DFT results

Q: What does r2SCAN give for Gd3IrGa2AlGe2 (Amm2)?
A: The number of 4s electrons per germanium atom in filled states is 1.3, the normalized first moment of the occupied Ge 4s projected density of states about E_F is -8.97 eV, the number of 4p electrons per germanium atom in filled states is 2.9 and the normalized first moment of the occupied Ge 4p projected density of states about E_F is -2.86 eV.

Q: What does r2SCAN with HSE06 band edges give for a native Al interstitial in YAl7N8 (Cm) (defect formation energy minimized over growth conditions)?
A: The formation energy (charge +3, Fermi level at VBM) is -3.53 eV.

Task: estimate the r2SCAN result for Ca4MnN4 (P-1).
Answer: K/G 2.29, longitudinal speed of sound 6.69 km s⁻¹, v_t 3.51 km s⁻¹, average sound velocity 3.93 km s⁻¹, Debye temperature θ_D 475 K and minimal lattice thermal conductivity (k_min) 1.3 W/m-K

Task: estimate the r2SCAN+U result for BaNpMoO6 (C2).
Answer: site-resolved magnetic moment (Np) 1.31 Bohr magnetons and site-resolved magnetic moment (Mo) 0.95 Bohr magnetons